DFT results

At the DFT-r2SCAN level, rhombohedral Pd₃Pb₂S₂ in R-3m (remark: on (0001)) shows a U_PZC from r2SCAN of -0.32 V and a double-layer capacitance (r2SCAN) of 14.7 μF/cm².